Calculated properties

tetragonal MgAl$_2$Te$_4$(100) slab (I$\bar{4}$, #82), against: water by band alignment (HSE06, as a correction to r²SCAN+rVV10) (remark: about 0.4 eV more on a face of like energy) → height of the HSE06 conduction band edge above the water reduction level at pH 7 0.28 eV, lower of the HER and OER driving forces at pH 7 for the most stable facet (HSE06) 0.28 eV